First-principles data

## AgAu4I4Cl (I212121)
HSEsol, of the electrons alone, at long wavelengths results
refractive index: 2.067
birefringence Δn: 0.345

## Mg8YZn4 (#139)
LDA results
density of states within about 0.4 eV of the Fermi energy: 0.329 states/eV per atom

## Mg(0001) [P63/mmc] on TaP(103) [I41md]
r2SCAN+rVV10 results
W_sep: 1.69 J/m²
minimum distance across the interface d_min: 2.46 Å
work function difference (Mg minus TaP): -1.11 eV

## AlInAs2(100) [P-4m2] [zincblende (110)]/NaHF2(01-12) [R-3m] heterojunction
r2SCAN+rVV10 with HSE06 band edges results
valence band lineup (AlInAs2 measured from NaHF2): 6.37 eV
conduction band lineup (AlInAs2 measured from NaHF2): -1.64 eV